Computed values

At the r2SCAN+rVV10 with HSE06 band edges level, the cubic TiN(100)/cubic ScNiSb(100) interface (remark: this method failed a lab check: a barrier's change between two metals on one substrate) shows an n-SBH of 0.14 eV and a p-SBH of 0.22 eV.